PBEsol predicts that AgCuIn2 (#156) has a lowest zone-center optical phonon frequency (negative if imaginary) of 37.86 cm-1.